DFT results

compound	symmetry	system	functional	remark	result
Hf2CoIrAs2	Pm	-	DFT (r2SCAN)	-	4s orbital population per As atom (occupied states) 1.5; centroid of the occupied As 4s PDOS (E_VBM = 0) -11.91 eV; 4p orbital population per As atom (occupied states) 3.7; centroid of the occupied As 4p PDOS (E_VBM = 0) -4.12 eV
ScRhZn	Cmcm	(011) facet	DFT (r2SCAN)	-	surface energy 1.46 J/m2
CsAgPbF6	P312	-	hybrid DFT (HSE06)	-	calculated minimum direct band gap 3.09 eV; calculated band gap with SOC 3.01 eV; calculated minimum direct band gap with spin-orbit coupling 3.01 eV
ordered Mg0.5Zn0.5S0.625Se0.375	R3m	-	DFT (PBEsol)	-	θD from elastic constants 294.4 K
InBiOTe	Cmme	at 1.5 GPa	hybrid DFT (HSE06)	-	electronic density of states near the Fermi level (within about 0.2 eV) 0.343 states/eV per atom
zinc telluride	F-43m	(V_Te–H_i) defect complex	hybrid DFT (HSE06)	v_Te–H_i can rearrange into a lower defect	metastable donor level (0/+1) above Ev 1.98 eV; metastable donor level (0/+1) below Ec 0.25 eV
ordered Cd0.2Hg0.4Zn0.4Se	I-4m2	(001) biaxial strain, ε = -1%	DFT (PBEsol)	-	lowest zone-centre optic mode frequency (negative when imaginary) 21.46 cm-1
Sc2Pd2Zn	Immm	keeping the Sc2Ni2Zn lattice	HISS	-	calculated energy gap 0.00 eV
KScS2	R-3m	holes	r2SCAN+SOC	-	maximum power factor divided by relaxation time at 300 K 11 ×10¹⁰ W/(m K² s); maximum power factor divided by relaxation time at 600 K 26 ×10¹⁰ W/(m K² s); maximum power factor divided by relaxation time at 900 K 39 ×10¹⁰ W/(m K² s)
Ti6Ni7Ga16	Fm-3m	-	DFT (r2SCAN)	-	Ti 3d partial density of states at the Fermi level per eV per Ti atom 0.80; Ni 3d partial density of states at the Fermi level per eV per Ni atom 0.32; Ga 4s partial density of states at the Fermi level per eV per Ga atom 0.019; Ga 4p partial density of states at the Fermi level per eV per Ga atom 0.080
AlWO4	C2/m	Cl_O defect, on the 4i (0.1, 0, 0.8) site	hybrid DFT (HSE06)	further charges may be stable	donor level (0/+1) above Ev 1.77 eV; donor level (0/+1) below Ec 0.57 eV
tetragonal scheelite lutetium niobate	-	Lu_Nb defect	r2SCAN with HSE06 band edges	further charges may be stable	luminescence band width at 300 K for capture of an electron by the defect with charge -1 0.69 eV
lutetium scandate	Pnma	electron carriers	HSE06+SOC	-	thermopower S with 1e+18 carriers/cm³ at 300 K -665 uV/K; thermopower S with 1e+19 carriers/cm³ at 300 K -468 uV/K; thermopower S with 1e+20 carriers/cm³ at 300 K -275 uV/K; thermopower S with 1e+21 carriers/cm³ at 300 K -121 uV/K
LaGdHf2O7	Imma	-	DFT (r2SCAN)	-	magnetic moment per atom 0.00 μB per atom
La2AuSb4	P-4m2	-	r2SCAN+rVV10	-	Drude plasma energy ħΩ_p 4.60 eV; rms Fermi velocity ⟨v_F²⟩^(1/2) 7.61 ×10⁵ m/s; ρ0λ product 19.5 ×10⁻¹⁶ Ω m²; ħω_p,min 1.80 eV; largest principal plasma frequency 5.49 eV; ρλ product along the best axis 13.9 ×10⁻¹⁶ Ω m²
smithsonite (zinc carbonate)	-	N_O defect	r2SCAN with HSE06 band edges	-	donor level (0/+1) above Ev 0.49 eV; donor level (0/+1) below Ec 5.34 eV; acceptor level (-1/0) above Ev 2.48 eV; acceptor level (-1/0) below Ec 3.34 eV
ordered CuSe0.5S0.5	P-4m2	-	DFT (r2SCAN)	-	Drude plasma energy ħΩ_p 5.20 eV; rms Fermi velocity ⟨v_F²⟩^(1/2) 4.90 ×10⁵ m/s; ρ0λ product 9.67 ×10⁻¹⁶ Ω m²; ħω_p,min 4.64 eV; largest principal plasma frequency 5.46 eV; ρλ product along the best axis 8.83 ×10⁻¹⁶ Ω m²
rutile-type ruthenium dioxide	-	-	DFT (PBEsol)	-	magnetic moment per atom 0.00 μB per atom
CrGa	R-3m	double counting: fixed, bands: r2scan, kelvin: 600	r2SCAN+DMFT at 600 K with a fixed double counting, paramagnetic	-	DMFT bandgap Eg in the PM phase 0.0 eV
WC (10-10) on SrCN2 (01-12)	-	-	r2SCAN+rVV10	-	closest atomic contact across the interface 1.50 angstrom; interface dipole (ID) 2.65 eV
Bi2WO4(TeO3)2	C2/c	-	r2SCAN+rVV10	-	Bi a-axis RMS displacement at 298 K 0.086 angstrom; rms displacement u_rms of Bi along [010] at T = 298 K 0.092 angstrom; root mean square atomic displacement (Bi, ∥ c, 298 K) 0.087 angstrom; W a-axis RMS displacement at 298 K 0.090 angstrom; rms displacement u_rms of W along [010] at T = 298 K 0.068 angstrom; root mean square atomic displacement (W, ∥ c, 298 K) 0.068 angstrom
La5Ta2O12	C2/m	-	DFT (r2SCAN)	-	shear modulus G 56 GPa; Young's modulus 148 GPa
Sr4PtO6	R-3c	-	DFT (r2SCAN)	-	axial strain εa (%) at a volume strain of 1% 0.37; percent change in lattice parameter c per 1% change in volume 0.26
TaP4S4Cl5	P-1	-	r2SCAN+rVV10	-	electric field gradient Vzz at Ta 12.6 ×10²¹ V/m²; electric field gradient asymmetry η at the tantalum nucleus 0.09; magnitude of e²qQ/h at the Ta site 965 MHz; highest NQR transition frequency for Ta 207 MHz